Computed values

Q: What does r2SCAN give for Ni$_{2}$ZrIn [Pmma]?
A: The quadrupole coupling size (In) is 117 MHz and the highest NQR line (In) is 19.4 MHz.

Q: What does r2SCAN give for Sc$_{4}$BBr$_{3}$Cl$_{2}$ [C2/m]?
A: The quadrupole coupling size (Cl) is 1.70 MHz and the highest NQR line (Cl) is 0.870 MHz.

Task: estimate the r2SCAN+U+rVV10 result for CsAg$_{4}$Mn$_{3}$Cl$_{12}$ [R32].
Answer: quadrupole coupling size (Mn) 1.22 MHz and highest NQR line (Mn) 0.329 MHz

Q: What does r2SCAN give for TmZrSb [I4/mmm]?
A: The quadrupole coupling size (Sb) is 23.3 MHz and the highest NQR line (Sb) is 7.00 MHz.